First-principles data

According to DFT (r2SCAN), W2CrB5 (#38) has a total magnetic moment per atom of 0.20 μB per atom.
According to DFT (PBEsol), PdBi2 (Fm-3m) has an electrical resistivity of a square nanowire 8 nm wide at 300 K of 21.5 μΩ-cm.
According to r²SCAN+rVV10, against HSE06's band edges, Be substituting for B (Be_B) in BPSe2S2 (#5) has a dopant acceptor ionisation energy from the valence-band edge of 0.52 eV and a depth of the defect's deepest level from the nearer band edge of 0.52 eV.
At the isotropic Eliashberg theory in PBEsol level, ZrNb3 (#225) shows an isotropic Eliashberg Tc of 23.2 K. When Nb0.75Zr0.25 (alloy, bcc, Im-3m) is measured, the superconducting temperature is 10.6 K.
At the r²SCAN+U level, BaFeSiO4 (Cc) shows a V/N of 15.2 Å³/atom.
At the DFT (r2SCAN) level, Sr2ErGa2 (#127) shows a calculated density of 5.25 g/cm³ and a DOS(EF) of 1.102 per eV per atom.
At the DFT (r2SCAN) level, CeNH (#129) shows a calculated density of 5.99 g/cm³, a decomposition energy ΔEd (compound minus competing phases) of 33 meV/atom and a cohesive energy per atom of 4.86 eV/atom.
According to PBE0, TlLu(CO3)2 (#11) has a theoretical energy band gap of 6.12 eV.
According to PBE0, CaBi6Zr6F44 (F-43m) has a V/N of 19.1 Å³/atom.
According to r²SCAN+D4, C8N4S8 (#2) has a total magnetic moment per atom of 0.00 μB per atom.
According to hybrid DFT (HSE06), Cs2Po (P42/mnm) has a theoretical direct band gap of 1.75 eV.
According to HSE06 with charged-cell correction, 10^20.3 cm⁻³ Al-doped 4H-SiC from growth at 2100 °C and anion share 1 has an acceptor ionization energy EA of 0.213 eV.